Simulation summary

* W₅Mo₂ (#12): PBE unit-cell volume 224.2 Å³, number of atoms in the cell 14
* TeSe (#152): r2SCAN+rVV10 unit cell volume (Z = 3) 181.7 Å³, volume per atom 30.29 Å³
* niobium gallium carbide MAX phase: r2SCAN volume of the conventional unit cell (8 atoms) 115.7 Å³, volume per atom 14.46 Å³
* Fe₂B₃ (#63): r2SCAN volume of the unit cell (Z = 4) 156.6 Å³, volume per atom 7.830 Å³
* CsK₃Au₂Bi₂ (#6): AM05 cell volume 303.0 Å³, number of formula units Z 1
* Pb₄Ti₃GeO₁₂ (#107): r2SCAN volume of the conventional unit cell 528.4 Å³, number of formula units Z 2
* GaSeCl (Pmn21): HSE06+D3 unit cell volume 150.8 Å³, number of atoms in the cell 6
* RhAuAl₂ (#123): r2SCAN unit cell volume 58.48 Å³, number of formula units Z 1
* CaTlInBr2Cl2 (Cm): r2SCAN cell volume V (14 atoms) 463.4 Å³, volume per atom 33.10 Å³
* HfFe4Sb (F-43m): r2SCAN unit cell volume 348.7 Å³, number of formula units Z 4
* Ca₄NPTe (#63): MACE-MPA-0 (machine-learned potential) cell volume 684.7 Å³, number of atoms in the cell 28, volume per atom 24.45 Å³
* Sn2Ge3SeTe4 (R3m): PBEsol cell volume (hexagonal axes) 815.9 Å³, number of formula units Z 3, volume per atom 27.20 Å³
* Ti₂Al₄C₅ (#166): r2SCAN cell volume V (hexagonal axes, Z = 3) 360.7 Å³
* ZrTiTaGe₂ (#65): optB88-vdW cell volume V (20 atoms) 352.5 Å³
* NiSO4·H2O (C2/c): HSEsol unit cell volume 335.9 Å³, number of atoms in the cell 36
* Al₂PAs (#8): PBE volume of the unit cell (24 atoms) 531.4 Å³